DFT results

| crystal | method | spin moment per Ce atom [μB] |
|---|---|---|
| zircon-type CeVO4 | PBE+D3 | 0.71 |